First-principles data

r²SCAN run on ScP2O6F (I-42d, No. 122) finished: volume of the conventional unit cell = 541.2 Å³, number of atoms in the cell = 40
r²SCAN run on KAuSn3 (I4mm, No. 107) finished: unit-cell volume = 283.4 Å³, number of atoms in the cell = 10, volume per atom = 28.34 Å³
GGA-PBEsol run on In2AgCuCl8 (P-4, No. 81) finished: volume of the unit cell = 335.8 Å³, number of formula units Z = 1
GFN1-xTB (tight binding) run on SnSi2 (C2/m, No. 12) finished: volume of the unit cell (24 atoms) = 568.0 Å³, volume per atom = 23.67 Å³
PET-OMat-S (machine-learned potential) run on Nb2TaVPb4Sb4 (I4mm, No. 107) finished: unit cell volume = 567.2 Å³, number of atoms in the cell = 24
PET-MAD-S 1.6 (machine-learned potential) run on Ge2SnS2Te (I4/mmm, No. 139) finished: volume of the unit cell = 299.1 Å³, number of formula units Z = 2
LDA run on GaSBr (Pmmn, No. 59) finished: unit cell volume (Z = 2) = 131.3 Å³
LDA run on Ni4GeSi3 (R3) finished: volume of the conventional unit cell (hexagonal axes) = 270.0 Å³, number of formula units Z = 3
r²SCAN run on ScInPbI6 (P312, No. 149) finished: unit-cell volume (9 atoms) = 398.9 Å³, volume per atom = 44.32 Å³
r²SCAN run on monazite-type SrSeO4 finished: unit cell volume = 349.7 Å³, number of atoms in the cell = 24, volume per atom = 14.57 Å³
GGA-PBE run on AlB2N3 (Cmc21, No. 36) finished: unit-cell volume = 175.9 Å³, number of atoms in the cell = 24
rev-vdW-DF2 run on RuCl2F6 (R-3, No. 148) finished: unit cell volume (hexagonal axes, 27 atoms) = 447.6 Å³
r²SCAN run on VCr2MgB4 (Pmmm, No. 47) finished: unit cell volume = 74.36 Å³, number of formula units Z = 1
GGA-PBE run on SnGeO2Te2 (Cmmm, No. 65) finished: unit cell volume = 259.1 Å³, number of atoms in the cell = 12
PET-OMat-S (machine-learned potential) run on Sc6Ir3Cu2Ag (Immm, No. 71) finished: cell volume V = 418.3 Å³, number of formula units Z = 2, volume per atom = 17.43 Å³
r²SCAN run on Lu3MoO6(BO3) (P63, No. 173) finished: unit cell volume (28 atoms) = 322.3 Å³, volume per atom = 11.51 Å³
AM05 run on Pb2ZrNbO6 (R3m, No. 160) finished: volume of the conventional unit cell (hexagonal axes, Z = 3) = 421.5 Å³
GGA-PBEsol run on YPt5As (P4/mmm, No. 123) finished: cell volume V (Z = 1) = 116.8 Å³
rVV10 run on rucklidgeite (PbBi2Te4) (R-3m, No. 166) finished: unit cell volume (hexagonal axes) = 757.6 Å³, number of atoms in the cell = 21
GGA-PBEsol run on Ru4Cu3Al3 (C2/m) finished: cell volume = 256.5 Å³, number of formula units Z = 2
GGA-PBEsol run on Mn2Co2Ni5 (C2/m) finished: cell volume = 192.5 Å³, number of atoms in the cell = 18
r²SCAN run on BaIr2As2 (I4/mmm, No. 139) finished: unit cell volume (Z = 2) = 215.0 Å³, volume per atom = 21.50 Å³
r²SCAN run on Ca3NdNi4 (Pm, No. 6) finished: cell volume = 174.3 Å³, number of atoms in the cell = 8
HSE run on Mg3In2O6 (R3m, No. 160) finished: conventional cell volume (hexagonal axes) = 419.6 Å³, number of atoms in the cell = 33, volume per atom = 12.71 Å³
r²SCAN+D3(BJ) run on TiTe3 (P21/m, No. 11) finished: conventional cell volume = 216.8 Å³, number of formula units Z = 2, volume per atom = 27.10 Å³
PET-MAD-S 1.6 (machine-learned potential) run on NaInCl4 (R-3m, No. 166) finished: unit cell volume (hexagonal axes) = 432.4 Å³, number of atoms in the cell = 18, volume per atom = 24.02 Å³
GGA-PBEsol run on Zr5In2Cd (I4/mmm, No. 139) finished: unit cell volume (16 atoms) = 341.0 Å³, volume per atom = 21.31 Å³
HSE run on In3GaN2As2 (Cm) finished: conventional cell volume = 316.2 Å³, number of formula units Z = 2
GGA-PBEsol run on ScGaTe2H2 (Pmm2) finished: volume of the conventional unit cell (Z = 1) = 105.5 Å³
r²SCAN run on TiSi3 (Cmcm, No. 63) finished: unit cell volume = 234.2 Å³, number of formula units Z = 4
r²SCAN run on Cu2PtAl (I-4m2, No. 119) finished: unit cell volume (8 atoms) = 103.9 Å³
r²SCAN run on CaY2AlO (P4/mmm, No. 123) finished: unit-cell volume (5 atoms) = 106.3 Å³, volume per atom = 21.26 Å³